Simulation summary

Calculations on Hf3SiC (Cmcm) with r2SCAN yield a volume of the unit cell of 326.9 Å³ and a number of formula units Z of 4.

Calculations on oxygen (C2/m) with r2SCAN+D4 yield a volume of the unit cell (16 atoms) of 186.6 Å³.

With LDA, we obtain for orthorhombic antimony selenide a volume of the unit cell of 522.4 Å³, a number of formula units Z of 4 and a volume per atom of 26.12 Å³.

With LDA, we obtain for Zr8MgAl (P4/m) a volume of the unit cell of 209.3 Å³ and a number of formula units Z of 1.